Q: What does HSE06 hybrid DFT give for K2CoF2Br2 (space group C2/m) (+1% biaxial strain in the (001) plane)?
A: The min. optical phonon freq. at Γ (imag. as negative) is 61.53 cm⁻¹.